Computed values

NaTlSe$_2$ (R$\bar{3}$m) by HSE06 → theoretical band gap 0.75 eV